hexagonal BaCu(CO<sub>3</sub>)F<sub>2</sub> in P6<sub>3</sub>/m, at 300 K by r²SCAN → 50% thermal conductivity accumulation frequency 52 1/cm, 90% thermal conductivity accumulation frequency 221 1/cm
Gd3NbO7 in Pnma, at 300 K by r²SCAN → 50% thermal conductivity accumulation frequency 52 1/cm, 90% thermal conductivity accumulation frequency 251 1/cm
triclinic Al<sub>11</sub>O<sub>15</sub>N in P1, at 300 K by r²SCAN → 50% thermal conductivity accumulation frequency 111 1/cm, 90% thermal conductivity accumulation frequency 219 1/cm
chalcopyrite AgAlTe<sub>2</sub>, at 300 K by r2SCAN+rVV10 → 50% thermal conductivity accumulation frequency 21 1/cm, 90% thermal conductivity accumulation frequency 82 1/cm
rhombohedral scandium gallium chromium oxide (ScGaCr<sub>2</sub>O<sub>6</sub>) in R3, at 600 K by r2SCAN+U → 50% thermal conductivity accumulation frequency 87 1/cm, 90% thermal conductivity accumulation frequency 256 1/cm
tetragonal hafnium oxide (HfO<sub>2</sub>) in P4<sub>2</sub>/nmc, at 300 K by r²SCAN → 50% thermal conductivity accumulation frequency 158 1/cm, 90% thermal conductivity accumulation frequency 485 1/cm
SrCoAs2O7 in P21/c, at 300 K by r2SCAN+U → 50% thermal conductivity accumulation frequency 49 1/cm, 90% thermal conductivity accumulation frequency 126 1/cm
monoclinic ordered Hf<sub>0.5</sub>Ti<sub>0.5</sub>S<sub>2</sub> in P2/m, at 300 K by r2SCAN+rVV10 → 50% thermal conductivity accumulation frequency 41 1/cm, 90% thermal conductivity accumulation frequency 134 1/cm
monoclinic copper magnesium oxide (CuMg<sub>4</sub>O<sub>5</sub>) in C2/m, at 300 K by r²SCAN → 50% thermal conductivity accumulation frequency 89 1/cm, 90% thermal conductivity accumulation frequency 331 1/cm
orthorhombic Cu<sub>3</sub>SbS<sub>4</sub> in Pmn2<sub>1</sub>, at 300 K by r²SCAN → 50% thermal conductivity accumulation frequency 39 1/cm, 90% thermal conductivity accumulation frequency 83 1/cm
tetragonal barium tin phosphide (Ba<sub>4</sub>SnP<sub>4</sub>) in P4<sub>2</sub>/nmc, at 300 K by r2SCAN+rVV10 → 50% thermal conductivity accumulation frequency 28 1/cm, 90% thermal conductivity accumulation frequency 65 1/cm
BaY2O4 in Fd-3m, at 600 K by r²SCAN → 50% thermal conductivity accumulation frequency 55 1/cm, 90% thermal conductivity accumulation frequency 155 1/cm
rutile NiF<sub>2</sub>, at 300 K by r2SCAN+U → 50% thermal conductivity accumulation frequency 106 1/cm, 90% thermal conductivity accumulation frequency 219 1/cm
UCu₂Sr₂S₅ in #12, at 300 K by r²SCAN → 50% thermal conductivity accumulation frequency 37 1/cm, 90% thermal conductivity accumulation frequency 101 1/cm
DyH₃NiO₇S in Pnma, at 300 K by r2SCAN+U → 50% thermal conductivity accumulation frequency 53 1/cm, 90% thermal conductivity accumulation frequency 229 1/cm
orthorhombic Tl<sub>2</sub>GeO<sub>3</sub> in Cmc2<sub>1</sub>, at 300 K by r2SCAN+rVV10 → 50% thermal conductivity accumulation frequency 26 1/cm, 90% thermal conductivity accumulation frequency 261 1/cm
monoclinic Sr<sub>2</sub>GeTe<sub>2</sub>S<sub>2</sub> in P2<sub>1</sub>/m, at 300 K by r2SCAN+rVV10 → 50% thermal conductivity accumulation frequency 27 1/cm, 90% thermal conductivity accumulation frequency 117 1/cm
orthorhombic HIO<sub>3</sub> in P2<sub>1</sub>2<sub>1</sub>2<sub>1</sub>, at 300 K by r2SCAN+rVV10 → 50% thermal conductivity accumulation frequency 48 1/cm
V4O7F5 in P1, at 600 K by r2SCAN+U → 50% thermal conductivity accumulation frequency 93 1/cm, 90% thermal conductivity accumulation frequency 392 1/cm
monoclinic Ba<sub>2</sub>ZnAsN in P2<sub>1</sub>/m, at 300 K by r2SCAN+rVV10 → 50% thermal conductivity accumulation frequency 40 1/cm, 90% thermal conductivity accumulation frequency 110 1/cm
delafossite AgScO2 in R-3m, at 300 K by r²SCAN → 50% thermal conductivity accumulation frequency 102 1/cm, 90% thermal conductivity accumulation frequency 271 1/cm
LaYO3 in P21/m, at 600 K by r²SCAN → 50% thermal conductivity accumulation frequency 47 1/cm, 90% thermal conductivity accumulation frequency 202 1/cm
MgAs2 in I4122, at 300 K by r²SCAN → 50% thermal conductivity accumulation frequency 43 1/cm, 90% thermal conductivity accumulation frequency 120 1/cm
Mo₂FeCsO₈ in #147, at 300 K by r2SCAN+U → 90% thermal conductivity accumulation frequency 318 1/cm